trigonal LaAgZnAs₂ (P3m1, trigonal), holes by HSE06 with spin–orbit coupling => maximum PF/τ at room temperature 8.1 ×10¹⁰ W/(m K² s), maximum PF/τ at 600 K 28 ×10¹⁰ W/(m K² s), maximum PF/τ at 900 K 55 ×10¹⁰ W/(m K² s)
zinc(II) oxide, conduction electrons by HSE06 with spin–orbit coupling => maximum PF/τ at room temperature 2.0 ×10¹⁰ W/(m K² s), maximum PF/τ at 600 K 5.7 ×10¹⁰ W/(m K² s), maximum PF/τ at 900 K 10 ×10¹⁰ W/(m K² s)
Cs2Pb(NO3)2Cl2 (I41/amd), electrons by r2SCAN with spin–orbit coupling => maximum PF/τ at room temperature 6.4 ×10¹⁰ W/(m K² s), maximum PF/τ at 600 K 12 ×10¹⁰ W/(m K² s), maximum PF/τ at 900 K 15 ×10¹⁰ W/(m K² s)
hexagonal CaGaSn (P6₃/mmc, hexagonal), conduction electrons by r2SCAN with spin–orbit coupling (remark: The undoped crystal's own electrons and holes change the coefficient by 10 μV/K or more up to 10²¹ per cm³ at 300 K, up to 10²¹ at 600 K and up to 10²¹ at 900 K, and the second set's often at heavier doping and lower temperature too. Those values hang on the overlap, and on giving electrons and holes the same relaxation time. r2SCAN can close a real gap. HSE06 gives these bands no gap) => maximum PF/τ at 600 K 14 ×10¹⁰ W/(m K² s), maximum PF/τ at 900 K 28 ×10¹⁰ W/(m K² s)
GaC4N2H4Cl3 (C2/c), electrons by HSE06 with spin–orbit coupling => maximum PF/τ at room temperature 6.7 ×10¹⁰ W/(m K² s), maximum PF/τ at 600 K 7.7 ×10¹⁰ W/(m K² s), maximum PF/τ at 900 K 6.9 ×10¹⁰ W/(m K² s)
monoclinic AsSe₂ (C2, monoclinic), holes by r2SCAN with spin–orbit coupling => maximum PF/τ at room temperature 11 ×10¹⁰ W/(m K² s), maximum PF/τ at 600 K 28 ×10¹⁰ W/(m K² s), maximum PF/τ at 900 K 43 ×10¹⁰ W/(m K² s)
orthorhombic BiAlO₃ (Pmc2₁, orthorhombic), conduction electrons by HSE06 with spin–orbit coupling => maximum PF/τ at room temperature 4.8 ×10¹⁰ W/(m K² s), maximum PF/τ at 600 K 13 ×10¹⁰ W/(m K² s), maximum PF/τ at 900 K 24 ×10¹⁰ W/(m K² s)
monoclinic sodium yttrium oxide (C2/c, monoclinic), conduction electrons by r2SCAN with spin–orbit coupling => maximum PF/τ at room temperature 15 ×10¹⁰ W/(m K² s), maximum PF/τ at 600 K 42 ×10¹⁰ W/(m K² s), maximum PF/τ at 900 K 67 ×10¹⁰ W/(m K² s)
triclinic C₆H₁₆O₄SSn (P-1, triclinic), conduction electrons by r2SCAN with spin–orbit coupling => maximum PF/τ at room temperature 3.8 ×10¹⁰ W/(m K² s), maximum PF/τ at 600 K 9.3 ×10¹⁰ W/(m K² s), maximum PF/τ at 900 K 13 ×10¹⁰ W/(m K² s)
Ba3In2O5Se (P4/mmm), holes by r2SCAN with spin–orbit coupling (remark: The undoped crystal's own electrons and holes change the coefficient by 10 μV/K or more up to 10¹⁹ per cm³ at 900 K, and the second set's often at heavier doping and lower temperature too. Those values hang on the gap, and on giving electrons and holes the same relaxation time. r2SCAN usually makes a gap too narrow. HSE06 gives these bands a gap of 1.31 eV) => maximum PF/τ at room temperature 4.5 ×10¹⁰ W/(m K² s), maximum PF/τ at 600 K 16 ×10¹⁰ W/(m K² s), maximum PF/τ at 900 K 28 ×10¹⁰ W/(m K² s)
tetragonal La₅GaTe₈ (I-4, tetragonal), conduction electrons by HSE06 with spin–orbit coupling => maximum PF/τ at room temperature 7.8 ×10¹⁰ W/(m K² s), maximum PF/τ at 600 K 24 ×10¹⁰ W/(m K² s), maximum PF/τ at 900 K 40 ×10¹⁰ W/(m K² s)
orthorhombic ordered Mg₀.₅Zn₀.₅Se (Pmc2₁, orthorhombic), conduction electrons by HSE06 with spin–orbit coupling => maximum PF/τ at room temperature 1.7 ×10¹⁰ W/(m K² s), maximum PF/τ at 600 K 4.7 ×10¹⁰ W/(m K² s), maximum PF/τ at 900 K 8.4 ×10¹⁰ W/(m K² s)
tetragonal neodymium oxide bromide (P4/nmm, tetragonal), conduction electrons by r2SCAN with spin–orbit coupling => maximum PF/τ at room temperature 28 ×10¹⁰ W/(m K² s), maximum PF/τ at 600 K 69 ×10¹⁰ W/(m K² s), maximum PF/τ at 900 K 94 ×10¹⁰ W/(m K² s)
tetragonal silver lanthanum double molybdate (I-4, tetragonal), conduction electrons by r2SCAN with spin–orbit coupling => maximum PF/τ at room temperature 9.2 ×10¹⁰ W/(m K² s), maximum PF/τ at 600 K 17 ×10¹⁰ W/(m K² s), maximum PF/τ at 900 K 22 ×10¹⁰ W/(m K² s)
cubic tungstic oxide (Pm-3m, cubic), conduction electrons by r2SCAN with spin–orbit coupling (remark: The undoped crystal's own electrons and holes change the coefficient by 10 μV/K or more up to 10¹⁹ per cm³ at 900 K, and the second set's often at heavier doping and lower temperature too. Those values hang on the gap, and on giving electrons and holes the same relaxation time. r2SCAN usually makes a gap too narrow. HSE06 gives these bands a gap of 1.51 eV) => max. power factor/τ (Seebeck magnitude ≥ 100 μV/K, T = 300 K) 18 ×10¹⁰ W/(m K² s)
orthorhombic BT4 (Pmmn, orthorhombic), holes by r2SCAN with spin–orbit coupling (remark: The holes are so heavy that they may hop rather than move in bands, which the calculation assumes) => maximum PF/τ at room temperature 14 ×10¹⁰ W/(m K² s), maximum PF/τ at 600 K 21 ×10¹⁰ W/(m K² s), maximum PF/τ at 900 K 23 ×10¹⁰ W/(m K² s)
moganite (silicon dioxide), holes by HSE06 with spin–orbit coupling (remark: The holes are so heavy that they may hop rather than move in bands, which the calculation assumes) => maximum PF/τ at room temperature 15 ×10¹⁰ W/(m K² s), maximum PF/τ at 600 K 21 ×10¹⁰ W/(m K² s), maximum PF/τ at 900 K 21 ×10¹⁰ W/(m K² s)
chalcopyrite GaAs₀.₅P₀.₅, holes by HSE06 with spin–orbit coupling => maximum PF/τ at room temperature 10 ×10¹⁰ W/(m K² s), maximum PF/τ at 600 K 34 ×10¹⁰ W/(m K² s), maximum PF/τ at 900 K 67 ×10¹⁰ W/(m K² s)
orthorhombic Sr₂ScInS₅ (Cmc2₁, orthorhombic), holes by r2SCAN with spin–orbit coupling => maximum PF/τ at room temperature 4.7 ×10¹⁰ W/(m K² s), maximum PF/τ at 600 K 12 ×10¹⁰ W/(m K² s), maximum PF/τ at 900 K 20 ×10¹⁰ W/(m K² s)
monoclinic AsTeSe (C2/m, monoclinic), conduction electrons by HSE06 with spin–orbit coupling => maximum PF/τ at room temperature 16 ×10¹⁰ W/(m K² s), maximum PF/τ at 600 K 50 ×10¹⁰ W/(m K² s), maximum PF/τ at 900 K 90 ×10¹⁰ W/(m K² s)
GeSb2Se4 (R3m), electrons by HSE06 with spin–orbit coupling => max. power factor/τ (Seebeck magnitude ≥ 100 μV/K, T = 300 K) 1.6 ×10¹⁰ W/(m K² s), max. power factor/τ (Seebeck magnitude ≥ 100 μV/K, T = 600 K) 32 ×10¹⁰ W/(m K² s)
cubic barium tin oxide, holes by HSE06 with spin–orbit coupling => maximum PF/τ at room temperature 32 ×10¹⁰ W/(m K² s), maximum PF/τ at 600 K 64 ×10¹⁰ W/(m K² s), maximum PF/τ at 900 K 88 ×10¹⁰ W/(m K² s)
monoclinic CdZn₂S₃ (Cc, monoclinic), conduction electrons by HSE06 with spin–orbit coupling => maximum PF/τ at room temperature 1.8 ×10¹⁰ W/(m K² s), maximum PF/τ at 600 K 4.9 ×10¹⁰ W/(m K² s), maximum PF/τ at 900 K 8.7 ×10¹⁰ W/(m K² s)
orthorhombic Y₃BiO₇ (Cmcm, orthorhombic), holes by HSE06 with spin–orbit coupling => maximum PF/τ at room temperature 7.2 ×10¹⁰ W/(m K² s), maximum PF/τ at 600 K 16 ×10¹⁰ W/(m K² s), maximum PF/τ at 900 K 20 ×10¹⁰ W/(m K² s)